Q: What does GGA-PBEsol give for TaW7 (P2/m)?
A: The unit cell volume is 126.9 Å³ and the number of formula units Z is 1.

Task: estimate the GGA-PBEsol result for CeAgCd2 (Fm-3m).
Answer: unit cell volume 353.4 Å³ and number of atoms in the cell 16

Task: estimate the MS2 result for hexagonal ThCu2H2 (P6/mmm).
Answer: unit cell volume 59.44 Å³, number of atoms in the cell 5 and volume per atom 11.89 Å³

Q: What does r²SCAN give for hexagonal Zr5BeIn3 (P63/mcm)?
A: The unit cell volume (Z = 2) is 379.6 Å³.